{"compound": "hexagonal MnZrSe₂ (manganese zirconium selenide)", "space_group": "#187", "method": "revTPSS", "calculated electronic band gap [eV]": 0.00}
{"compound": "rhombohedral Tl₃MnCr₃Se₈ (thallium manganese chromium selenide)", "space_group": "#166", "method": "r2SCAN", "thallium electric field gradient (Vzz) [×10²¹ V/m²]": -11.5, "asymmetry parameter of the electric field gradient at Tl": 0.02, "manganese electric field gradient (Vzz) [×10²¹ V/m²]": 0.83, "asymmetry parameter of the electric field gradient at Mn": 0.00, "Mn quadrupolar coupling magnitude [MHz]": 6.60, "Mn NQR frequency ν_NQR (highest line) [MHz]": 1.98}
{"compound": "wurtzite GaN", "system": "complex formed by a vacancy on the nitrogen sublattice and indium incorporated on the gallium sublattice", "method": "r2SCAN", "pair binding energy for In_Ga[0] + V_N[+3] -> (In_Ga-V_N)[+3] (positive = bound) [eV]": 0.10, "pair binding energy for In_Ga[0] + V_N[+2] -> (In_Ga-V_N)[+2] (positive = bound) [eV]": 0.52, "pair binding energy for In_Ga[0] + V_N[+1] -> (In_Ga-V_N)[+1] (positive = bound) [eV]": 0.81, "pair binding energy for In_Ga[0] + V_N[0] -> (In_Ga-V_N)[0] (positive = bound) [eV]": 0.85}
{"compound": "Ca2Pt3O8", "space_group": "C2/m", "method": "r2SCAN", "F_vib(50 K) [meV atom⁻¹]": 70, "F_vib(100 K) [meV atom⁻¹]": 68, "F_vib(200 K) [meV atom⁻¹]": 60, "F_vib(298 K) [meV atom⁻¹]": 44, "F_vib(600 K) [meV atom⁻¹]": -38, "F_vib(1000 K) [meV atom⁻¹]": -202}